Calculated properties

Formula & Symmetry & Method & Result \\
\hline
tetragonal Ti$_3$VC$_4$ & I4/mmm & r²SCAN & product of resistivity and electron mean free path along the least favourable axis 13.5 ×10⁻¹⁶ Ω m² \\
tetragonal Y$_3$RuPd$_2$ & P4/mmm & r²SCAN & product of resistivity and electron mean free path along the least favourable axis 18.1 ×10⁻¹⁶ Ω m² \\
Cu6AuZn12 & R-3 & r²SCAN & product of resistivity and electron mean free path along the least favourable axis 9.43 ×10⁻¹⁶ Ω m² \\
rhombohedral Sc$_8$SiTe$_4$Se$_3$ & R$\bar{3}$m & r²SCAN & product of resistivity and electron mean free path along the least favourable axis 43.2 ×10⁻¹⁶ Ω m² \\
orthorhombic TiPt$_4$Al$_3$ & Pmma & r²SCAN & product of resistivity and electron mean free path along the least favourable axis 37.9 ×10⁻¹⁶ Ω m² \\
TiV5W4 & P4/mmm & r²SCAN & product of resistivity and electron mean free path along the least favourable axis 16.8 ×10⁻¹⁶ Ω m²; spin polarization of the current 4 % \\
SrTi2As2O & P4/mmm & r²SCAN & product of resistivity and electron mean free path along the least favourable axis 118 ×10⁻¹⁶ Ω m² \\
orthorhombic CaIrIn$_4$ & Cmcm & r²SCAN & product of resistivity and electron mean free path along the least favourable axis 23.0 ×10⁻¹⁶ Ω m² \\